Simulation summary

the study of a defect (r2SCAN, along one configuration coordinate) gives a substitutional Ru impurity at the Ni site in Mg2Ni3O8 (space group C2/m) a width of the defect's emission band at half its height, at 300 K of 0.29 eV and a defect's Huang-Rhys factor of 3.0. the study of a defect (r2SCAN+rVV10, along one configuration coordinate) gives a substitutional Ge impurity at the Bi site in Sr4Bi2O (space group I4mm) a width of the defect's emission band at half its height, at 300 K of 0.27 eV and a defect's Huang-Rhys factor of 10.7. the study of a defect (r2SCAN, along one configuration coordinate) predicts that a substitutional Cr impurity at the Ge site in Cu2GeO3 (space group Cc) has a width of the defect's emission band at half its height, at 300 K of 0.28 eV and a defect's Huang-Rhys factor of 3.8. the study of a defect (r2SCAN, along one configuration coordinate) predicts that a substitutional Zn impurity at the Al site in wurtzite AlN (space group P63mc) has a width of the defect's emission band at half its height, at 300 K of 0.51 eV and a defect's Huang-Rhys factor of 6.7. the study of a defect (r2SCAN+rVV10, along one configuration coordinate) predicts that a substitutional Cr impurity at the Cu site in Cu3Ga3Te4Se2 (space group C2) has a width of the defect's emission band at half its height, at 300 K of 0.17 eV and a defect's Huang-Rhys factor of 5.2.